First-principles data

With DFT (r2SCAN), we obtain for orthorhombic Am2InO7Sb [Imma, No. 74] a magnetic moment of 1.1 Bohr magnetons per atom.